Calculated properties

compound	space group	theory	result
SrIn5	P6/mmm	r²SCAN	volume of the unit cell 166.4 Å³; number of formula units Z 1
DyAl	Pbcm	r²SCAN	unit cell volume (Z = 8) 370.2 Å³
Ni3In	P63/mmc	PET-OMat-S (machine-learned potential)	unit cell volume (Z = 2) 104.1 Å³; volume per atom 13.01 Å³
orthorhombic Ti3Sn	-	PET-MAD-S 1.6 (machine-learned potential)	volume of the unit cell (Z = 4) 287.6 Å³
Cs2CrO4	C2/m	r²SCAN	unit cell volume 604.0 Å³; number of atoms in the cell 28
CaNiAg	Imma	r2SCAN+rVV10	unit cell volume 216.0 Å³; number of atoms in the cell 12; volume per atom 18.00 Å³
La2MnCuSi4	Amm2	PET-OMat-S (machine-learned potential)	unit-cell volume (Z = 2) 304.1 Å³
RuGeSi	P4/nmm	PBEsol	unit-cell volume 90.01 Å³; number of atoms in the cell 6
C15 HfV2	Fd-3m	SCAN	volume of the unit cell (Z = 8) 391.9 Å³
La2NiO2	I4/mmm	PET-OMat-S (machine-learned potential)	unit-cell volume 207.5 Å³; number of formula units Z 2
CrVO4-type indium(III) phosphate	-	r2SCAN+U	unit-cell volume 291.8 Å³; number of atoms in the cell 24; volume per atom 12.16 Å³
La4GaPS2	P2/m	LDA	unit cell volume 207.8 Å³; number of formula units Z 1
BaCaPd2In2	P-3m1	r²SCAN	conventional cell volume 159.2 Å³; number of formula units Z 1
CdZnO2	R3m	revTPSS	unit cell volume (hexagonal axes, 12 atoms) 170.2 Å³
LuAlB2O6	C2/c	PBE0	unit-cell volume 337.6 Å³; number of formula units Z 4; volume per atom 8.440 Å³
BaSrZn2SiSn	P3m1	r²SCAN	cell volume V (6 atoms) 166.3 Å³; volume per atom 27.72 Å³
Zn3AlGaO6	R3m	PBE	unit cell volume (hexagonal axes, 33 atoms) 369.5 Å³
LuGaH4F2	I4/mmm	SevenNet-l3i5 (machine-learned potential)	unit cell volume (16 atoms) 231.6 Å³
Mg23Eu6B	Fm-3m	PBE+U	volume of the unit cell 3197 Å³; number of atoms in the cell 120
CsRbLi3I5	Cm	WC	unit cell volume 726.5 Å³; number of formula units Z 2
Nd2CuS4	I4/mmm	PBEsol	unit cell volume (Z = 2) 281.6 Å³; volume per atom 20.12 Å³
Cs2KAl3Bi3H3	R3	TM	volume of the unit cell (hexagonal axes, Z = 3) 1009 Å³
palladium iodate	Pbca	AM05	volume of the unit cell 590.8 Å³; number of formula units Z 4
Cu2VS4	P-42m	HSE06+D3(BJ)	cell volume V (Z = 1) 135.5 Å³